Compound & Symmetry & Theory & ion-clamped dielectric constant & Frequency of the lowest Γ-point optical mode [cm-1] & Maximum zone-center phonon frequency with LO-TO splitting [cm-1] & Mean wavenumber of the polar vibrational modes [cm-1] \\
\hline
ScB3O6 & C2 & r2SCAN & 2.75 & 154 & 1580 & 257 \\